{"compound": "BaCaSi (010) surface", "space_group": "Pnma, orthorhombic", "system": "d_slab = 10.0 Å", "method": "HSE", "surface ionization energy [eV]": 2.69}
{"compound": "Ir4Ge5 (104) surface", "space_group": "P-4c2, tetragonal", "system": "outermost layer Ge, subsurface Ge and Ge, from the bulk band edges", "method": "r²SCAN", "surface ionization energy [eV]": 4.60}
{"compound": "CaIr2P2 (0001) surface", "space_group": "P3221, trigonal", "system": "outermost layer a half layer of Ir, subsurface P, from the bulk band edges", "method": "r²SCAN", "surface ionization energy [eV]": 4.35}
{"compound": "Na5BrI4 (001) surface", "space_group": "I4/mmm, tetragonal", "system": "d_slab = 15.8 Å", "method": "r²SCAN", "surface ionization energy [eV]": 6.29}